Calculated properties

PET-OMat-S (machine-learned potential) predicts that PdNiSi (P4/nmm) (remark: without LO-TO splitting) has a highest Γ-point phonon frequency of 414 1/cm.

PBE0 gives gamma-Ca2SiO4 (Pnma) (remark: without LO-TO splitting) a highest Γ-point phonon frequency of 940 1/cm.

MACE-MPA-0 (machine-learned potential) predicts that lithium aluminum oxide (Pna21, no. 33) (remark: without LO-TO splitting) has a highest Γ-point phonon frequency of 787 1/cm.

r2SCAN+rVV10 predicts that TiV2S4Se2 (P-3m1) (on the lattice of TiSn2S4Se2) (remark: without LO-TO splitting) has a highest Γ-point phonon frequency of 322 1/cm.